Computed values

PtK5O2Te in No. 123 by r2SCAN+rVV10 -> energy of formation -1.18 eV per atom
Au2Sc2Mg in No. 127 by PET-OMat-S (machine-learned potential) -> lowest optical phonon at the zone centre (negative if imaginary) 55.53 cm⁻¹
FeNiBaF7 in No. 9 by r2SCAN+U shifted to the HSE06 gap -> onset of direct absorption at 1 per μm 3.63 eV, calculated onset above band gap 0.03 eV, onset of direct absorption at 10 per μm 5.79 eV, direct absorption at 589 nm 0.00 per μm, efficiency of an ideal solar cell 0.5 μm thick by direct absorption 0.6 %
CBr2Se4 in No. 33, at 0.5 GPa by DFT-LDA -> calculated band gap 1.11 eV
h-BN in No. 194, at 600 K by r2SCAN+rVV10 -> median speed (heat carriers along the best direction) 9.8 km/s, median lifetime (heat carriers along the best direction) 2.8 ps
(010)-oriented Nb8SrO14 surface in No. 55, O-terminated, with O and 2 Nb beneath and, on the other side, terminated by 2 O, with 2 Nb and 4 O beneath by r2SCAN meta-GGA -> mean surface energy 1.79 J/m², mean tensile surface stress averaged over directions 0.5 N/m
Sr2GeO4 in I4/mmm, +1% biaxial strain in the (001) plane by HSE06+BSE -> refractive index at 589 nm with excitons 2.047
C9H12N4O in P-1 by r2SCAN+rVV10 -> hole mass (at 15° from b) 3.5 m_e, hole mass (at 26° from [1−11]) 7.3 m_e, hole mass (at 17° from the normal to the ab plane) 21 m_e
WHf2S2Se4 in No. 8 by HSE06+D3(BJ) -> density of states within about 0.2 eV of the Fermi level 0.266 states/eV per atom
TiO2-II in Pbcn, Ga on Ti's site, in the growth that favours it most by r2SCAN with HSE06 band edges -> formation energy with Fermi level in mid gap 0.45 eV
black P in Cmce by r2SCAN + spin-orbit coupling (remark: The undoped crystal's own electrons and holes change the coefficient by 10 μV/K or more up to 10¹⁹ per cm³ at 300 K, up to 10¹⁹ at 600 K and up to 10²⁰ at 900 K, and the second set's often at heavier doping and lower temperature too. Those values, of which some even have their sign reversed, hang on the gap, and on giving electrons and holes the same relaxation time. r2SCAN can close a real gap. HSE06 gives these bands a gap of 0.41 eV) -> undoped Seebeck coefficient (c, 300 K) 11 μV/K, undoped Seebeck coefficient (c, 600 K) 9 μV/K, undoped Seebeck coefficient (c, 900 K) -3 μV/K
Zn3Ni2Hf in No. 191 by r2SCAN meta-GGA -> mean Bader charge (Hf) 1.61 e, mean Bader charge (Ni) -0.65 e, mean Bader charge (Zn) -0.10 e
Sc4PtAu3 in Pmmm by r2SCAN meta-GGA -> volume 18.9 Å³ per atom
BiLa3Cs4S8 in No. 166 by r2SCAN+rVV10 -> quadrupole coupling size (Bi) 49.8 MHz, highest NQR line (Bi) 8.31 MHz
amorphous SiO2, Te on Si's site by HSE06 hybrid DFT (remark: this method missed its lab check; a learned potential made the glass; HSE06 spreads holes too much in silica; only 3 of 6 sites gave a value; often inside a band) -> standard deviation over sites of the vertical level above valence band (charge +1 to +2) 0.11 eV
Rh2VTa in No. 123 by r2SCAN meta-GGA -> colour CIELAB (L*) 79, colour CIELAB (a*) 2, colour CIELAB (b*) -2, colour CIELAB (C*) 3
UYTl2Se4 in No. 10 by r2SCAN+rVV10 shifted to the HSE06 gap -> calculated onset above band gap 0.01 eV, onset of direct absorption at 10 per μm 1.26 eV, direct absorption at 589 nm 9.6 per μm, efficiency of an ideal solar cell 0.5 μm thick by direct absorption 31.2 %
PtRuMo2Si2 in No. 14, 2 + 2 superlattice by PET-MAD-S 1.6 (machine-learned potential) -> shear modulus (Hill average) 73.99 GPa, Young's modulus (Hill average) 200.2 GPa, Poisson's ratio (Hill average) 0.353, longitudinal speed of sound in a polycrystal 5.526 km/s, transverse speed of sound in a polycrystal 2.633 km/s, elastic Debye temperature 364.9 K
Er4BaSi5O17 in No. 11 by r2SCAN meta-GGA -> mean Bader charge (Ba) 1.67 e, mean Bader charge (Er) 2.27 e, mean Bader charge (Si) 3.32 e, mean Bader charge (O) -1.61 e
Fe2TeO6 in P42/mnm by r2SCAN+U -> electron density of states mass 4.5 m_e, effective density of conduction states at 300 K 2.4e+20 per cm³, distance to the next conduction band of its spin 0.00 eV, hole mass 2.0 m_e, hole density of states mass 1.9 m_e, effective density of valence states at 300 K 6.7e+19 per cm³
ordered Cs2.5Li0.5Sb in No. 194 by r2SCAN+rVV10 -> mean Bader basin volume (Cs) 45.7 Å³, mean Bader basin volume (Li) 5.0 Å³, mean Bader basin volume (Sb) 76.2 Å³
YNaK2Cl6 in No. 148 by DFT (PBEsol) -> onset of strong absorption (10 per μm) 5.405 eV, reflectance at 589 nm 7.796 %, refractive index at 589 nm 1.775, extinction coefficient at 589 nm 0.000, refractive index at 193 nm 1.516, extinction coefficient at 193 nm 0.452
ZrSe2 in No. 166 by PET-OMat-S+D3(BJ) (machine-learned potential) -> shear modulus (Hill average) 19.25 GPa, Young's modulus (Hill average) 49.21 GPa, elastic constant C11 105.8 GPa, elastic constant C12 24.40 GPa, elastic constant C13 14.65 GPa, elastic constant C33 44.76 GPa
Sr2MgPd4Sb3 in P-4m2 by DFT (PBEsol) -> volume 22.3 Å³ per atom
MnIr7 in Fm-3m by r2SCAN meta-GGA -> states at Fermi level with spin-orbit coupling 0.78 per eV per atom, cohesive energy with spin-orbit coupling 6.15 eV/atom
Mg2Ge3O8 in No. 12, holes in the valence band by HSE06 + spin-orbit coupling -> highest power factor over relaxation time (300 K) 25 ×10¹⁰ W/(m K² s), highest power factor over relaxation time (600 K) 40 ×10¹⁰ W/(m K² s), highest power factor over relaxation time (900 K) 45 ×10¹⁰ W/(m K² s)
Zr2Te3 in P63/mmc by vdW-DF-cx -> net moment 0.00 μB per atom
AgI3 in No. 166 by GFN1-xTB (tight binding) -> calculated smallest direct gap 0.916 eV
SnSc3B in No. 221 by r2SCAN meta-GGA -> absorption of a small sphere in water (400 to 700 nm) 12 μm²/μm³, absorption of a small sphere in water (700 to 1350 nm) 3.8 μm²/μm³
Co5IrTaTi in No. 25 by HSE06 hybrid DFT -> volume 11.9 Å³ per atom
Ta2Se3 (10-1) on a Cu3TaS4 (110) substrate by r2SCAN+rVV10 -> shortest distance across 2.34 Å, interface dipole -0.218 eV
Si6As8Se3 in P3m1 by HSE06 hybrid DFT -> complexity factor of the electrons in HSE06 1.3, electron mass in HSE06, in the lightest direction 0.27 mₑ, electron mass in HSE06, in the heaviest direction 0.87 mₑ, least vertical distance from the electrons' band to the next, near its edge, in HSE06 0.46 eV, assured complexity factor of the electrons in HSE06 1.3, assured density-of-states mass of the electrons in HSE06 0.41 mₑ